DFT results

HfRuGa (space group P-62m) | SevenNet-l3i5 (machine-learned potential) | volume of the conventional unit cell (9 atoms): 147.3 Å³
CsCl-type MgAu | MACE-MPA-0 (machine-learned potential) | volume of the conventional unit cell: 35.99 Å³ | number of atoms in the cell: 2
BiGaO₂S (space group P4mm, no. 99) | SevenNet-l3i5+D3(BJ) (machine-learned potential) | volume of the conventional unit cell (5 atoms): 80.04 Å³ | volume per atom: 16.01 Å³
Y2SiBr (space group P63/mmc) | r2SCAN | volume of the conventional unit cell (8 atoms): 211.2 Å³
Ti4InN2S (space group P-6m2) | PBEsol | volume of the conventional unit cell: 103.3 Å³ | number of formula units Z: 1
Pd₄Se (space group P4̄2₁c, no. 114) | PBEsol | volume of the conventional unit cell: 153.5 Å³ | number of atoms in the cell: 10
MoSSe (space group P63mc) | optB88-vdW | volume of the conventional unit cell: 119.8 Å³ | number of atoms in the cell: 6
RhAgCuIn (space group Pmmm, no. 47) | vdW-DF-cx | volume of the conventional unit cell (4 atoms): 61.97 Å³
BeCu₂ZrS₄ (space group Fmm2, no. 42) | r2SCAN | volume of the conventional unit cell (Z = 4): 587.2 Å³
Li2VGaO4 (space group P2/m) | PBE | volume of the conventional unit cell (Z = 1): 73.49 Å³ | volume per atom: 9.186 Å³
PdPb₂ (space group Fm3̄m, no. 225) | r2SCAN | volume of the conventional unit cell (12 atoms): 306.7 Å³
TaAu (space group P4/nmm, no. 129) | EAM (force field) (remark: doubtful: it relaxed to a cell whose proportions differ from the given one's by over 8%) | volume of the conventional unit cell: 70.55 Å³ | number of atoms in the cell: 4